DFT results

Task: estimate the r2SCAN result for CuZrMg (No. 189).
Answer: mean Bader basin volume (Mg) 6.2 Å³, mean Bader basin volume (Zr) 19.2 Å³ and mean Bader basin volume (Cu) 29.0 Å³

Q: What does r2SCAN+U give for BaPuP₂O₈ (No. 12)?
A: The mean Bader basin volume (Ba) is 25.3 Å³, the mean Bader basin volume (Pu) is 16.4 Å³, the mean Bader basin volume (P) is 2.9 Å³ and the mean Bader basin volume (O) is 16.7 Å³.

Task: estimate the r2SCAN result for Ba2Y(CO3)2F3 (Pbcn).
Answer: mean Bader basin volume (Ba) 23.6 Å³, mean Bader basin volume (Y) 11.8 Å³, mean Bader basin volume (C) 3.1 Å³, mean Bader basin volume (O) 14.2 Å³ and mean Bader basin volume (F) 14.7 Å³

Q: What does r2SCAN give for Ba3Au2Sn2 (C2/m)?
A: The mean Bader basin volume (Ba) is 30.3 Å³, the mean Bader basin volume (Au) is 32.6 Å³ and the mean Bader basin volume (Sn) is 44.2 Å³.